At the HSE06 hybrid DFT level, the (10-1) facet of triclinic magnesium pyroborate (O termination above Mg, from the bulk band edges) shows a conduction band minimum below the vacuum level of 0.3 eV. According to r2SCAN+rVV10, the (512) facet of Ba6SSe3Te2 (C2/m) (Ba2TeSe (out of Ba6SSe3Te2) termination above Ba4TeSe2S (out of Ba6SSe3Te2) and Ba6SSe3Te2, from the bulk band edges) has a conduction band minimum below the vacuum level of 2.6 eV. At the r2SCAN meta-GGA level, Y3Mg2Pt3In (Amm2) shows a number of electrons in occupied 5p states per In atom of 2.5 and an In 5p-band center vs. E_F (occupied states) of -2.79 eV. According to r2SCAN with HSE06 band edges, a Sn_Mg center in MgO3Sn2 (Pnma) has a (+2/0) thermodynamic transition level above the valence band edge of 0.58 eV, a (+2/0) thermodynamic transition level below the conduction band edge of 1.05 eV and a (0/-2) thermodynamic transition level above the valence band edge of 1.57 eV. At the r2SCAN meta-GGA level, the (0001) facet of AlYZn (P63/mmc) (Y termination above ZnAl) shows an E_vac − E_F of 2.7 eV. According to rev-vdW-DF2, NaGaP2Se3S3 (P1) has a hole eff. mass (directional harmonic avg.) of 1.165 mₑ. According to HSE06 hybrid DFT, AgGe2S4Y (P2/m) has a heat of formation of -0.8 eV/atom. According to r2SCAN+rVV10 with HSE06 band edges, an Y_i center in GeTe4Y4 (C2/m) (at the defect's most favorable μ limit) (remark: further charges may be stable; Its formation energy is below zero at every Fermi level, so either the crystal takes up this defect in bulk, or a competing phase that would limit it isn't listed) has a defect formation energy at the valence band maximum (q = +3) of -1.09 eV, a defect formation energy at the valence band maximum (q = +2) of -0.99 eV, a defect formation energy at the valence band maximum (q = +1) of -0.84 eV and a defect formation energy at the valence band maximum (q = 0) of -0.68 eV. According to r2SCAN with HSE06 band edges, a Si_Al center in chalcopyrite silver aluminum sulfide (at the defect's most favorable μ limit) has a defect formation energy at the valence band maximum (q = +1) of -0.99 eV and a defect formation energy at the valence band maximum (q = -1) of 4.58 eV. According to r2SCAN with HSE06 band edges, a N_O center in tribarium silicate (I4/mcm) (crystallographic site 16l, frac. coords. 0.13 0.63 0.34, growth regime where the defect forms most easily) has a defect formation energy at the valence band maximum (q = +1) of 2.05 eV, a defect formation energy at the valence band maximum (q = 0) of 1.69 eV and a defect formation energy at the valence band maximum (q = -1) of 3.19 eV. At the r2SCAN meta-GGA level, Au3CaGa2 (P63/mmc) shows an imaginary part of the interband dielectric function at 3 eV of 8.9 and an imaginary part of the interband dielectric function at 5 eV of 5.2. At the HSE06 hybrid DFT level, HfMoRhTa (P4mm) shows a lowest zone-centre optic mode frequency (negative when imaginary) of 62.49 cm-1. At the r2SCAN + spin-orbit coupling level, electron carriers in gallium iodate (P63) shows a thermoelectric power (TEP) at 600 K with doping of 1e+18 per cubic centimetre of -698 μV K⁻¹, a thermoelectric power (TEP) at 600 K with doping of 1e+19 per cubic centimetre of -500 μV K⁻¹, a thermoelectric power (TEP) at 600 K with doping of 1e+20 per cubic centimetre of -302 μV K⁻¹ and a thermoelectric power (TEP) at 600 K with doping of 1e+21 per cubic centimetre of -108 μV K⁻¹. At the r2SCAN with HSE06 band edges level, As on Se's site in CoPSe (Pbca) (in the growth that favours it most) shows a defect formation energy at the valence band maximum (q = 0) of 1.04 eV and a defect formation energy at the valence band maximum (q = -1) of 1.06 eV. At the r2SCAN meta-GGA level, C3SnZr4 (P63/mmc) shows a heat of formation of -1.0 eV/atom. At the r2SCAN meta-GGA level, BGa2Ir3 (Pmm2) shows a N(E_F) with SOC of 0.26 per eV per atom. According to DFT (PBEsol), Ta5CuAl4 (P4/mmm) has a volume per atom of 16 Å³ per atom. According to r2SCAN meta-GGA, O6RuScSr2 (C2/m) has a B_0 of 166 GPa. At the HSE06 hybrid DFT level, Si on C's site next to interstitial C in 4H-SiC (P63mc) (remark: Si_C–C_i(+4) has rearranged away from the named sites; Si_C–C_i(+4) may not be converged) shows a binding energy E_b (p-type limit, E_F = E_v, positive means attraction) of 5.28 eV. According to r2SCAN meta-GGA, Nb6PtCu (Pm-3) has a heat of formation of -0.2 eV/atom. According to HSE06 + spin-orbit coupling, holes in AgGaO4Si (I-4) has a thermoelectric power (TEP) at 900 K with doping of 1e+18 per cubic centimetre of 848 μV K⁻¹, a thermoelectric power (TEP) at 900 K with doping of 1e+19 per cubic centimetre of 649 μV K⁻¹, a thermoelectric power (TEP) at 900 K with doping of 1e+20 per cubic centimetre of 451 μV K⁻¹ and a thermoelectric power (TEP) at 900 K with doping of 1e+21 per cubic centimetre of 250 μV K⁻¹. According to r2SCAN meta-GGA, CoPt (I41/amd) has an unscreened plasma frequency of 6.02 eV, a root-mean-square Fermi velocity of 5.21 ×10⁵ m/s, a ρλ of 8.21 ×10⁻¹⁶ Ω m², a smallest principal plasma frequency of 5.79 eV, a plasma frequency along the direction where it is highest of 6.45 eV and a resistivity–mean free path product along the best axis of 7.12 ×10⁻¹⁶ Ω m². According to r2SCAN meta-GGA, CuMg31O32 (Pm-3m) has an elastic tensor component C11 of 253 GPa, an elastic tensor component C12 of 118 GPa and an elastic tensor component C44 of 153 GPa. According to r2SCAN meta-GGA, GaInMg2Zn (P21/m) has a modulus of rigidity of 20.7 GPa, an elastic modulus (E) of 54.8 GPa, a Poisson's ratio of 0.32, a mass density of 4.82 g/cm3, a bulk modulus under hydrostatic loading of 51.7 GPa and an A_U of 0.78.